{"formula": "tetragonal BaO₂", "sg": "I4/mmm, no. 139", "case": "under biaxial strain of -2.4% in the (001) plane", "xc": "vdW-DF2", "E_strained − E_unstrained [meV/atom]": 11.81, "average in-plane stress (σxx + σyy)/2 (tensile > 0) [GPa]": -4.638}